Calculated properties

compound & symmetry & functional & remark & alloy formation enthalpy from the C2/c parent compounds HgO and CdO [meV per atom] \\
\hline
CdHg5O6 & P-1 & PBEsol+D3 & doubtful: it includes the strain energy of another functional's geometry & -6.918 \\